Computed values

Within r²SCAN, MgRhZn intermetallic (space group Imma) is found to have an average Bader charge of Mg of 1.57 e, an average Bader charge of Rh of -1.49 e and an average Bader charge of Zn of -0.08 e. Within r²SCAN+rVV10, SiTeCl (space group C2/m) is found to have an average Bader charge of Si of 1.24 e, an average Bader charge of Te of -0.47 e and an average Bader charge of Cl of -0.77 e. Within r²SCAN, Ag5Ga2Al2 intermetallic (space group C2/m) is found to have an average Bader charge of Ag of -0.31 e, an average Bader charge of Ga of -0.01 e and an average Bader charge of Al of 0.77 e. ordered K0.5Li0.5PuTe2 (space group Cmcm) was studied in r²SCAN+rVV10, where its average Bader charge of K equals 0.82 e, its average Bader charge of Li equals 0.87 e, its average Bader charge of Pu equals 1.61 e and its average Bader charge of Te equals -1.23 e. the rubidium neptunium oxide RbNpO4 (space group P21/c) was studied in r²SCAN, where its average Bader charge of Rb equals 0.90 e, its average Bader charge of Np equals 2.95 e and its average Bader charge of O equals -0.96 e. Within r²SCAN, Ba2HfIrO6 (space group Fm-3m) is found to have an average Bader charge of Ba of 1.58 e, an average Bader charge of Hf of 2.63 e, an average Bader charge of Ir of 1.78 e and an average Bader charge of O of -1.26 e. Ba2AgZn3Sb4 (space group P-4m2) was studied in r²SCAN+rVV10, where its average Bader charge of Ba equals 1.32 e, its average Bader charge of Ag equals -0.23 e, its average Bader charge of Zn equals 0.16 e and its average Bader charge of Sb equals -0.72 e. CeRh (space group Cmcm) was studied in r²SCAN, where its average Bader charge of Ce equals 1.26 e and its average Bader charge of Rh equals -1.26 e.